* In3 Lu1 O6 in Cm: DFT-PBEsol unit cell volume (20 atoms) 267.1 Å³, volume per atom 13.35 Å³
* Mn1 Pd1 Si2 Y1 in I-4m2: DFT (r2SCAN) unit cell volume 169.7 Å³, number of atoms in the cell 10, volume per atom 16.97 Å³
* Cr2 O6 V1 in P-42<sub>1</sub>m: DFT-PBEsol unit cell volume 170.4 Å³, number of atoms in the cell 18, volume per atom 9.465 Å³
* Mo1 Sb1 Ti2 in P4/mmm: DFT (r2SCAN) unit cell volume 69.03 Å³, number of formula units Z 1, volume per atom 17.26 Å³
* C5 Ge1 Si4 in Cm: GFN1-xTB (tight binding) unit cell volume (20 atoms) 229.2 Å³
* FeGeF6 in R-3: DFT (r2SCAN) unit cell volume (hexagonal axes, Z = 3) 291.6 Å³
* Ca3 O8 V2 in R-3m: r²SCAN+rVV10 unit cell volume (hexagonal axes, Z = 3) 490.6 Å³
* Ba1 S2 Sr2 Te1 in Cc: HSE12s unit cell volume (Z = 4) 784.2 Å³
* rock-salt CdO: SevenNet-l3i5 (machine-learned potential) unit cell volume (Z = 4) 109.7 Å³
* Mg2SnSi2O8 in C2/m: hybrid DFT (HSE06) unit cell volume 262.0 Å³, number of formula units Z 2
* Mo1 S1 Se1 in P3m1: PET-MAD-S 1.6+D3(BJ) (machine-learned potential) unit cell volume 229.9 Å³, number of atoms in the cell 12
* fluorite CdF<sub>2</sub> in Fm-3m: revPBE+D3 unit cell volume 164.3 Å³, number of atoms in the cell 12, volume per atom 13.69 Å³
* NbSi6C7 in R3m: DFT (r2SCAN) unit cell volume (hexagonal axes) 457.4 Å³, number of atoms in the cell 42, volume per atom 10.89 Å³
* Ge1 Nb1 Ni1 in Pnma: DFT-PBEsol unit cell volume (12 atoms) 167.1 Å³
* stannite-type Cu<sub>2</sub>HgSiTe<sub>4</sub>: hybrid DFT (HSE06) unit cell volume (16 atoms) 450.9 Å³
* Pt2 Se6 Sn1 in R-3: PBE+D3(BJ) unit cell volume (hexagonal axes, 27 atoms) 582.5 Å³